Computed values

Task: estimate the LAK result for Bi4Si3O12 [I-43d, No. 220].
Answer: unit cell volume (76 atoms) 1127 Å³

Q: What does HSE06 give for NiGeO3 [R-3, No. 148]?
A: The cell volume (hexagonal axes, Z = 6) is 288.1 Å³ and the volume per atom is 9.602 Å³.

Task: estimate the PBE0 result for CsCl-type CaO.
Answer: volume of the unit cell 24.54 Å³, number of atoms in the cell 2 and volume per atom 12.27 Å³

Task: estimate the PET-MAD-S 1.6 (machine-learned potential) result for Rb2LuInI6 [Fm-3m, No. 225].
Answer: volume of the conventional unit cell (Z = 4) 1910 Å³